{"formula": "K3UCl6", "sg": "P21/c", "xc": "r²SCAN+U", "shortest U–Cl bond length [Å]": 2.76, "shortest K–Cl bond length [Å]": 3.04}
{"formula": "orthorhombic Pd2Se3", "sg": "Pmmn", "xc": "r²SCAN+rVV10", "dNN(Se–Se) [Å]": 2.38, "shortest Pd–Se bond length [Å]": 2.44}